Simulation summary

compound & space group & case & method & remark & result \\
\hline
Sn$_{5}$InMg$_{6}$ & Immm, orthorhombic & - & DFT (r2SCAN) & - & volume 23.4 Å³/atom \\
ordered MnPt$_{5}$As$_{0.5}$P$_{0.5}$ & I4/mmm, tetragonal & spins ferromagnetic & hybrid DFT (HSE06) & - & volume 15.4 Å³/atom \\
Al$_{4}$NiY$_{2}$Ge$_{2}$ & I4/mmm, tetragonal & - & DFT (r2SCAN) & - & states at the Fermi level per eV per atom of its element (Y 4d) 0.61; states at the Fermi level per eV per atom of its element (Ni 3d) 0.23; states at the Fermi level per eV per atom of its element (Al 3p) 0.14; states at the Fermi level per eV per atom of its element (Ge 4s) 0.012; states at the Fermi level per eV per atom of its element (Ge 4p) 0.25 \\
NbTiSc$_{2}$N$_{4}$ & P2/m, monoclinic & - & DFT (r2SCAN) & - & mean Bader charge (Sc) 1.79 e; mean Bader charge (Ti) 1.86 e; mean Bader charge (Nb) 1.98 e; mean Bader charge (N) -1.85 e \\
Bi$_{2}$MgCa$_{2}$ & Cmc2$_{1}$, orthorhombic & - & r²SCAN + spin-orbit coupling & The undoped crystal's own electrons and holes change the coefficient by 10 μV/K or more up to 10¹⁸ per cm³ at 300 K, up to 10¹⁹ at 600 K and up to 10¹⁹ at 900 K, and the second set's often at heavier doping and lower temperature too. Those values, of which some even have their sign reversed, hang on the gap, and on giving electrons and holes the same relaxation time. r2SCAN usually makes a gap too narrow. HSE06 gives these bands a gap of 0.20 eV & undoped conductivity over relaxation time (c, 300 K) 0.075 ×10¹⁸ per Ω m s; undoped conductivity over relaxation time (c, 600 K) 0.66 ×10¹⁸ per Ω m s; undoped conductivity over relaxation time (c, 900 K) 1.6 ×10¹⁸ per Ω m s \\
Zn(NO$_{3}$)$_{2}$ (zinc nitrate) & R$\bar{3}$, rhombohedral & holes in the valence band & r²SCAN + spin-orbit coupling & The holes are so heavy that they may hop rather than move in bands, which the calculation assumes & Seebeck coefficient at 900 K (doping 1e+18 per cm³) 837 μV/K; Seebeck coefficient at 900 K (doping 1e+19 per cm³) 639 μV/K; Seebeck coefficient at 900 K (doping 1e+20 per cm³) 440 μV/K; Seebeck coefficient at 900 K (doping 1e+21 per cm³) 240 μV/K \\
SnPd$_{4}$Ti & C2/m, monoclinic & - & DFT (r2SCAN) & - & field gradient Vzz (Ti) 2.00 ×10²¹ V/m²; field gradient's asymmetry (Ti) 0.66; quadrupole coupling size (Ti) 11.9 MHz; highest NQR line (Ti) 2.44 MHz; field gradient Vzz (Sn) -8.21 ×10²¹ V/m²; field gradient's asymmetry (Sn) 0.54 \\
LiGeBO$_{4}$ & I$\bar{4}$, tetragonal & germanium antisite on the lithium site (Ge$_{\mathrm{Li}}$) & hybrid DFT (HSE06) & further charges may be stable & transition level above valence band (+3/+1) 2.18 eV; transition level below conduction band (+3/+1) 4.61 eV; transition level above valence band (+1/-1) 4.84 eV; transition level below conduction band (+1/-1) 1.95 eV \\